cubic IrAgRb<sub>2</sub>Cl<sub>6</sub> (space group Fm-3m); r²SCAN+rVV10 (remark: has imaginary modes); wavenumber of the most imaginary phonon mode -32 1/cm; maximum phonon wavenumber 345 1/cm